DFT results

1. orthorhombic AgBiSCl2 in Cmcm, holes: HSE06+SOC Seebeck coefficient at 600 K (doping 1e+18 per cm³) 682 μV/K, Seebeck coefficient at 600 K (doping 1e+19 per cm³) 485 μV/K, Seebeck coefficient at 600 K (doping 1e+20 per cm³) 296 μV/K, Seebeck coefficient at 600 K (doping 1e+21 per cm³) 138 μV/K
2. rhombohedral Ba3CdPtO6 in R-3c: r2SCAN energy above hull 0.0 meV/atom, cohesive energy 4.87 eV/atom, density 7.63 g/cm³, formation energy with spin-orbit coupling -2.157 eV/atom